- Ti₃TaNb₂W₃Al₃ [Imm2, #44], +1% biaxial strain in the (001) plane: PET-OMat-S+D3(BJ) (machine-learned potential) frequency of the lowest Γ-point optical mode (negative values denote imaginary frequencies) 66.03 cm⁻¹
- Cu₂Al₂SeTe₃ [C2, #5]: SevenNet-0 (machine-learned potential) frequency of the lowest Γ-point optical mode (negative values denote imaginary frequencies) 52.58 cm⁻¹
- Ba₂ZnSn [Fm-3m, #225]: HSE12+SOC frequency of the lowest Γ-point optical mode (negative values denote imaginary frequencies) 59.22 cm⁻¹
- LaAgIn₃ [I4mm, #107]: PBEsol frequency of the lowest Γ-point optical mode (negative values denote imaginary frequencies) 44.24 cm⁻¹, ab-plane electron-phonon resistivity at 300 K 19.21 μΩ cm, phonon-limited resistivity along the c axis at 300 K 77.61 μΩ cm, electron-phonon coupling parameter 0.258, electron mean free path λ (300 K) 13.24 nm
- Mg₂Cd₂HgTe₅ [R3m, #160], -3.6% biaxial strain in the (0001) plane: HSE06 frequency of the lowest Γ-point optical mode (negative values denote imaginary frequencies) 18.47 cm⁻¹
- LaLuO₃ [P3m1, #156], -0.75% uniaxial strain along [11-20]: PBEsol frequency of the lowest Γ-point optical mode (negative values denote imaginary frequencies) 99.04 cm⁻¹, direction-averaged optical dielectric constant 4.778, long-wavelength index of refraction (isotropic average) 2.186
- Zn₂SnPbSb₄ [I-4, #82], at 6 GPa: PBEsol frequency of the lowest Γ-point optical mode (negative values denote imaginary frequencies) 10.88 cm⁻¹
- CdZnSSe [P3m1, #156], -2.4% biaxial strain in the (0001) plane, other dimensions held: HSE06 frequency of the lowest Γ-point optical mode (negative values denote imaginary frequencies) 25.25 cm⁻¹
- Rb₂PoBr₆ [I4/m, #87]: r2SCAN frequency of the lowest Γ-point optical mode (negative values denote imaginary frequencies) 20.70 cm⁻¹
- Ti₂W₂GeSi [P4mm, #99]: PBEsol frequency of the lowest Γ-point optical mode (negative values denote imaginary frequencies) 113.9 cm⁻¹
- cubic KTaO₃, +3.6% shear strain between [001] and [110]: PBEsol (remark: doubtful) frequency of the lowest Γ-point optical mode (negative values denote imaginary frequencies) 61.48 cm⁻¹
- LiThNS [R-3m]: r2SCAN frequency of the lowest Γ-point optical mode (negative values denote imaginary frequencies) 91.79 cm⁻¹, direction-averaged optical dielectric constant 5.746, long-wavelength index of refraction (isotropic average) 2.397, birefringence Δn (ne − no) -0.106
- BaRh2Sn [R-3m]: HSE06 frequency of the lowest Γ-point optical mode (negative values denote imaginary frequencies) 57.86 cm⁻¹
- TiNH [F-43m, #216], +4.5% shear strain between [001] and [110]: PBEsol frequency of the lowest Γ-point optical mode (negative values denote imaginary frequencies) 197.7 cm⁻¹
- Y₂Sc₂AlN₅ [R3m, #160]: r2SCAN frequency of the lowest Γ-point optical mode (negative values denote imaginary frequencies) 103.2 cm⁻¹
- LiAg₃TiSe₄ [P-43m, #215]: LDA+U frequency of the lowest Γ-point optical mode (negative values denote imaginary frequencies) 31.09 cm⁻¹, direction-averaged optical dielectric constant 7.279, long-wavelength index of refraction (isotropic average) 2.698, birefringence Δn (ne − no) 0.000